Simulation summary

r2SCAN+U predicts that CoCu3K2F12 [P-1] has a local magnetic moment on Co of 3.04 μ_B.
r2SCAN+rVV10 predicts that Pm-3m YMg(100) on Pm-3m ScF3(100) (remark: this method failed a lab check: work of separation) has a work of separation of 0.90 J/m2.
r2SCAN meta-GGA predicts that Ca2Pt3Al9 [Cmcm] has an rms atomic displacement of calcium per Cartesian direction at 298 K of 0.078 Å, an rms atomic displacement of platinum per Cartesian direction at 298 K of 0.063 Å and an rms atomic displacement of aluminum per Cartesian direction at 298 K of 0.077 Å.
r2SCAN meta-GGA predicts that Al20V2U [Fd-3m] has a DOS at EF of 0.39 per eV per atom.